First-principles data

Within DFT-r2SCAN, Li3CuNb4O12 (space group No. 1) is found to have an E above hull of 26 meV/atom, a cohesive energy of 6.04 eV per atom and a calculated density of 5.01 g/cm^3. Within DFT-r2SCAN, PrCo(CN)6 (space group P63/mmc) is found to have a 1D u_rms(Pr) at 0 K of 0.035 Å, a 1D u_rms(Co) at 0 K of 0.040 Å, a 1D u_rms(C) at 0 K of 0.067 Å and a 1D u_rms(N) at 0 K of 0.086 Å. Ca3Au4Zn7 (space group No. 12) was studied in DFT-r2SCAN, where its ρλ product along the least favorable axis equals 21.8 ×10⁻¹⁶ Ω m². Within optPBE-vdW, TlAgMnSnBr6 (space group R3) is found to have a highest spin magnetic moment among all atomic sites of 4.375 Bohr magnetons and a median of the energy distribution of optical transitions of 5.008 eV. MgZr3Pt2AgAl2 (space group Amm2) was studied in DFT-HSE06, where its computed E_g equals 0.00 eV. Sc3Fe2Si3 (space group No. 63) was studied in DFT-r2SCAN, where its magnetic moment equals 0.00 μB per atom. Within r2SCAN+rVV10, C22H32N6O6 (space group No. 2) is found to have an E above hull of 169 meV/atom, a cohesive energy of 4.67 eV per atom and a calculated density of 1.46 g/cm^3. Sr3LaTe4 (space group Cmmm) was studied in r2SCAN+rVV10, where its density of electronic states at ε_F equals 0.31 per eV per atom.